Within r²SCAN with spin–orbit coupling, holes in NaNbO2F2 [P21/c] (remark: The holes are so heavy that they may hop rather than move in bands, which the calculation assumes) is found to have a Seebeck coefficient at room temperature and a carrier concentration of 1e+18 cm⁻³ of 791 uV/K, a Seebeck coefficient at room temperature and a carrier concentration of 1e+19 cm⁻³ of 592 uV/K, a Seebeck coefficient at room temperature and a carrier concentration of 1e+20 cm⁻³ of 394 uV/K and a Seebeck coefficient at room temperature and a carrier concentration of 1e+21 cm⁻³ of 194 uV/K.
Within HSE06 with spin–orbit coupling, electrons in RbGeIO6 [P312] is found to have a Seebeck coefficient at room temperature and a carrier concentration of 1e+18 cm⁻³ of -435 uV/K, a Seebeck coefficient at room temperature and a carrier concentration of 1e+19 cm⁻³ of -242 uV/K, a Seebeck coefficient at room temperature and a carrier concentration of 1e+20 cm⁻³ of -86 uV/K and a Seebeck coefficient at room temperature and a carrier concentration of 1e+21 cm⁻³ of -23 uV/K.
Within r²SCAN with spin–orbit coupling, holes in CaZn2F6 [C2/m] is found to have a Seebeck coefficient at room temperature and a carrier concentration of 1e+18 cm⁻³ of 759 uV/K, a Seebeck coefficient at room temperature and a carrier concentration of 1e+19 cm⁻³ of 561 uV/K, a Seebeck coefficient at room temperature and a carrier concentration of 1e+20 cm⁻³ of 363 uV/K and a Seebeck coefficient at room temperature and a carrier concentration of 1e+21 cm⁻³ of 171 uV/K.
Free carriers (electrons) in monoclinic Ba(ClO3)2·H2O [C2/c] was studied in HSE06 with spin–orbit coupling, where its Seebeck coefficient at room temperature and a carrier concentration of 1e+18 cm⁻³ equals -692 uV/K, its Seebeck coefficient at room temperature and a carrier concentration of 1e+19 cm⁻³ equals -494 uV/K, its Seebeck coefficient at room temperature and a carrier concentration of 1e+20 cm⁻³ equals -299 uV/K and its Seebeck coefficient at room temperature and a carrier concentration of 1e+21 cm⁻³ equals -117 uV/K.
Within r²SCAN with spin–orbit coupling, free carriers (electrons) in strontium acetylide-II is found to have a Seebeck coefficient at room temperature and a carrier concentration of 1e+18 cm⁻³ of -428 uV/K, a Seebeck coefficient at room temperature and a carrier concentration of 1e+19 cm⁻³ of -236 uV/K and a Seebeck coefficient at room temperature and a carrier concentration of 1e+20 cm⁻³ of -81 uV/K.
Within HSE06 with spin–orbit coupling, holes in La6Al2SiS14 [P3] is found to have a Seebeck coefficient at room temperature and a carrier concentration of 1e+18 cm⁻³ of 496 uV/K, a Seebeck coefficient at room temperature and a carrier concentration of 1e+19 cm⁻³ of 302 uV/K, a Seebeck coefficient at room temperature and a carrier concentration of 1e+20 cm⁻³ of 137 uV/K and a Seebeck coefficient at room temperature and a carrier concentration of 1e+21 cm⁻³ of 33 uV/K.
Free carriers (electrons) in orthorhombic PtNa2O2 [Immm] was studied in r²SCAN with spin–orbit coupling, where its Seebeck coefficient at room temperature and a carrier concentration of 1e+18 cm⁻³ equals -611 uV/K, its Seebeck coefficient at room temperature and a carrier concentration of 1e+19 cm⁻³ equals -414 uV/K, its Seebeck coefficient at room temperature and a carrier concentration of 1e+20 cm⁻³ equals -232 uV/K and its Seebeck coefficient at room temperature and a carrier concentration of 1e+21 cm⁻³ equals -98 uV/K.
Free carriers (electrons) in orthorhombic AlScSr2S5 [Cmc2_1] was studied in r²SCAN with spin–orbit coupling, where its Seebeck coefficient at room temperature and a carrier concentration of 1e+18 cm⁻³ equals -471 uV/K, its Seebeck coefficient at room temperature and a carrier concentration of 1e+19 cm⁻³ equals -278 uV/K and its Seebeck coefficient at room temperature and a carrier concentration of 1e+20 cm⁻³ equals -116 uV/K.